Q: What does DFT (PBE) give for Ag3BS3 (R-3c)?
A: The cell volume (hexagonal axes) is 1757 Å³ and the number of atoms in the cell is 84.

Q: What does hybrid DFT (HSE06) give for 9R-SZn (R3m)?
A: The unit cell volume (hexagonal axes, 18 atoms) is 359.5 Å³.

Q: What does r2SCAN+D3(BJ) give for Ag4Si (I-42m)?
A: The unit cell volume (Z = 2) is 176.3 Å³.

Task: estimate the DFT (LDA) result for ordered GaP0.25As0.5Sb0.25 (Amm2).
Answer: unit cell volume 367.1 Å³ and number of atoms in the cell 16

Q: What does r2SCANh give for α-AgGaO2 (R-3m)?
A: The unit cell volume (hexagonal axes) is 142.6 Å³ and the number of atoms in the cell is 12.

Task: estimate the PET-OMat-S (machine-learned potential) result for W2VN3 (P-6).
Answer: unit cell volume (6 atoms) 62.76 Å³

Task: estimate the hybrid DFT (HSE06) result for cubic Ge2Lu2O7.
Answer: unit cell volume 946.0 Å³ and number of atoms in the cell 88

Q: What does OFR2 give for Hf2WN3 (hafnium tungsten nitride) (I4/mmm)?
A: The unit-cell volume (Z = 2) is 132.2 Å³ and the volume per atom is 11.02 Å³.

Task: estimate the DFT (r2SCAN) result for O9RuSr3TiZr (Amm2).
Answer: cell volume 382.8 Å³ and number of atoms in the cell 30

Q: What does r2SCAN+rVV10 give for ScInTe3 (scandium indium telluride) (Cmc21)?
A: The unit-cell volume (Z = 4) is 663.0 Å³.

Q: What does DFT (PBEsol) give for MoAl5 (R32)?
A: The cell volume (hexagonal axes, 18 atoms) is 272.9 Å³.

Task: estimate the DFT (PBE) result for B19 IrMo (Pmma).
Answer: cell volume V 59.91 Å³, number of formula units Z 2 and volume per atom 14.98 Å³